Simulation summary

MgCdHf2Bi2 in Cmcm
functional: LAK
density of states within about 0.4 eV of the Fermi level: 0.428 states/eV per atom

triclinic V4O3F9 in P1, #1
functional: HSE06 hybrid DFT
calculated least direct gap: 3.02 eV

orthorhombic La2Cu2O5 in Pbam, #55
functional: DFT (PBEsol)
density of states within about 0.4 eV of the Fermi level: 0.248 states/eV per atom

monoclinic Cd5MnCl12 in C2/m, #12
functional: r2SCAN+U+rVV10
volume: 24.4 Å³/atom

rhombohedral YMg2Au2Ga2 in R-3m, #166
functional: r2SCAN meta-GGA
width of hyperbolic range: 0.00 eV
mean interband ε2 from 800 to 2500 nm: 28

rhombohedral MgB9N (10-11) surface in R-3m, #166, top layer 3 B, then B
functional: r2SCAN meta-GGA
tensile surface stress averaged over directions: -1.4 N/m

Ba2HfZrN4 in P4mm
functional: r2SCAN meta-GGA
mean Bader charge (Ba): 1.39 e
mean Bader charge (Hf): 2.26 e
mean Bader charge (Zr): 2.22 e
mean Bader charge (N): -1.81 e

orthorhombic ordered InSn0.5Si0.5P2 in Fmm2, #42
functional: r2SCAN meta-GGA
mean phonon frequency (In): 110 cm-1
mean phonon frequency (Sn): 100 cm-1
mean phonon frequency (Si): 340 cm-1
mean phonon frequency (P): 275 cm-1

ZnP2S6 in C2/c, Dy on Zn's site
functional: HSE06 hybrid DFT
remark: 4f levels left out
transition level above valence band (+1/0): 1.66 eV
transition level below conduction band (+1/0): 1.38 eV
transition level above valence band (0/-1): 1.73 eV
transition level below conduction band (0/-1): 1.31 eV

glassy SnO2-SiO2 (26 mol% SiO2, balance SnO2)
functional: r2SCAN+rVV10
remark: a learned potential made the glass
electronic dielectric constant: 3.65
static dielectric constant: 11.9

trigonal MoPt2Au2 in P-3m1, #164, -1% uniaxial strain along [1-100]
functional: DFT (PBEsol)
remark: without LO-TO splitting
highest zone-center phonon frequency: 230 cm-1

MgAu(110)/body-centered cubic W(110)
functional: r2SCAN+rVV10
work of separation: 3.50 J/m²
shortest distance across: 2.79 Å
contact potential: -0.78 eV

NiHg4 in Im-3m
functional: r2SCAN meta-GGA
elastic constant (C11): 109 GPa
elastic constant (C12): 47.6 GPa
elastic constant (C44): 36.1 GPa

rhombohedral LiTaTeO6 in R3, #146, at 300 K
functional: r2SCAN meta-GGA
lattice thermal conductivity within one 100 nm grain (a): 8.1 W/(m K)
lattice thermal conductivity within one 100 nm grain (b): 8.1 W/(m K)
lattice thermal conductivity within one 100 nm grain (c): 10 W/(m K)

monoclinic ordered Hf0.5Zr0.5S3 in Pm, #6, at 600 K
functional: r2SCAN+rVV10
frequency below which heat is carried in 100 nm grains (50%): 68 cm-1
frequency below which heat is carried in 100 nm grains (90%): 165 cm-1

zinc-blende aluminum monophosphide, -1% biaxial strain in the (110) plane
functional: SevenNet-0 (machine-learned potential)
energy relative to the unstrained cell: 1.727 meV/atom
mean in-plane stress, positive in tension: -1.320 GPa

triclinic RbCdIrI2Br2Cl2 in P1, #1
functional: DFT (PBEsol)
static dielectric constant: 6.5

tetragonal BaPr2ZnO5 in I4/mcm, #140, at 600 K
functional: r2SCAN meta-GGA
frequency below which heat is carried (50%): 54 cm-1
frequency below which heat is carried (90%): 235 cm-1

orthorhombic Li4Ra3As4 in Immm, #71
functional: r2SCAN+rVV10
mean electron effective mass: 0.42 m_e

triclinic P2S7 in P-1, #2, electrons in the conduction band
functional: HSE06 + spin-orbit coupling
Seebeck coefficient at 900 K (doping 1e+18 per cm³): -712 μV/K
Seebeck coefficient at 900 K (doping 1e+19 per cm³): -514 μV/K
Seebeck coefficient at 900 K (doping 1e+20 per cm³): -317 μV/K
Seebeck coefficient at 900 K (doping 1e+21 per cm³): -136 μV/K

orthorhombic Bi2SnS4 in Pnma, #62
functional: r2SCAN+rVV10
hydrostatic bulk modulus: 33.9 GPa

monoclinic CaSc4Se5 in C2/m, #12
functional: r2SCAN meta-GGA
reflectance (450 nm): 9 %
reflectance (550 nm): 22 %
reflectance (633 nm): 50 %
reflectance (650 nm): 54 %

orthorhombic HfAu3 in Pmmn, #59
functional: r2SCAN meta-GGA
root mean square Fermi speed: 0.63 ×10⁶ m/s
coupling weighted logarithmic mean phonon energy: 9.1 meV
coupling weighted root mean square phonon energy: 11 meV
lambda times mean square phonon energy: 44 meV²
phonon energy below which half of lambda lies: 9.1 meV
highest phonon energy: 20 meV

bilayer Li2WSe4
functional: r2SCAN+rVV10
remark: this method failed a lab check: work of separation
work of separation: 0.208 J/m²

glassy Al2O3-B2O3 (35 mol% B2O3, balance Al2O3)
functional: r2SCAN with HSE06's shift
remark: a learned potential made the glass
calculated Tauc gap: 6.336 eV
refractive index at 633 nm: 1.623

triclinic C16H11N3 in P-1, #2
functional: r2SCAN+rVV10
hole mass (at 19° from a): 2.3 m_e
hole mass (at 19° from [1−10]): 5.2 m_e
hole mass (at 11° from the normal to the ab plane): 21 m_e

Pd6AlSn in P4/mmm
functional: r2SCAN meta-GGA
bulk modulus: 173 GPa

SnGeTe2 in R3m
functional: r2SCAN meta-GGA
calculated least direct gap: 0.72 eV

Y3Cu4Al2 in C2/m
functional: r2SCAN meta-GGA
mean Bader basin volume (Y): 16.1 Å³
mean Bader basin volume (Cu): 22.9 Å³
mean Bader basin volume (Al): 15.7 Å³

tetragonal MnAl2Te4 in P-42m, #111
functional: r2SCAN+rVV10
bulk modulus: 36 GPa

trigonal dysprosium sesquioxide (Dy2O3) in P-3m1, #164
functional: r2SCAN meta-GGA
mean Bader charge (Dy): 2.15 e
mean Bader charge (O): -1.43 e

monoclinic Cs2PuCl4F2 in C2/m, #12
functional: r2SCAN+U
electrons per atom (filled shells, Cl 3p): 5.5
band centre from the valence band top (filled shells, Cl 3p): -1.23 eV
electrons per atom (filled shells, F 2p): 5.5
band centre from the valence band top (filled shells, F 2p): -3.25 eV